Simulation summary

Compound & Symmetry & Functional & Result \\
\hline
hexagonal WB4 & P6_3/mmc, hexagonal & r²SCAN & unit cell volume 82.60 Å³; number of formula units Z 2 \\
Y3GeC & Cmcm & PET-MAD-S 1.6 (machine-learned potential) & unit cell volume (Z = 4) 446.9 Å³ \\
InGaAlP3 & P3m1 & BLYP & unit cell volume (Z = 1) 145.0 Å³ \\
rhombohedral Zr2Al4C5 & R-3m, rhombohedral & r2SCAN+D4 & unit cell volume (hexagonal axes, Z = 3) 394.3 Å³; volume per atom 11.95 Å³ \\